compound & functional & minimum interfacial distance [Å] & potential step due to the interface dipole [eV] \\
\hline
P4/mmm PdHg(110) on P4mm PbTiO3(100) & r2SCAN+rVV10 & 2.28 & 0.94 \\
TmTl (111) on BaS (100) & r2SCAN+rVV10 & 2.67 & 1.07 \\
Bi (0001) on MnSe (100) & r2SCAN+rVV10 & 3.25 & -0.19 \\
hexagonal NbN (10$\bar{1}$2) on monoclinic Ga$_2$O$_3$ (100), lattice match 2 & r2SCAN+rVV10 & 1.85 & 0.0103 \\
Pm-3m SmRh(111) on P21 Te2O5(10-1), fit 2 & r2SCAN+rVV10 & 2.22 & -2.66 \\
hexagonal NbN (10$\bar{1}$1) on As$_2$S$_3$ (010) & r2SCAN+rVV10 & 2.42 & -2.24 \\
SrAg$_5$ (0001) on Sb$_2$Te$_3$ (0001) & r2SCAN+rVV10 & 2.71 & -0.50 \\
CuAl (11$\bar{2}$) on hexagonal MoS$_2$ (0001) & r2SCAN+rVV10 & 2.29 & -0.365 \\